Simulation summary

Compound	Symmetry	Method	Result
tetragonal Sr2Au4Ge3Si	P-4m2	r2SCAN meta-GGA	energy above hull 37 meV/atom; cohesive energy 3.85 eV/atom; states at Fermi level 0.36 per eV per atom; unenhanced Sommerfeld coefficient 8.5 mJ/(mol K²); density 9.49 g/cm³; formation energy with spin-orbit coupling -0.518 eV/atom
monoclinic Ag2MnS3	Cc	r2SCAN meta-GGA	energy above hull 99 meV/atom; cohesive energy 3.33 eV/atom; states at Fermi level 0.39 per eV per atom; unenhanced Sommerfeld coefficient 5.52 mJ/(mol K²); density 4.69 g/cm³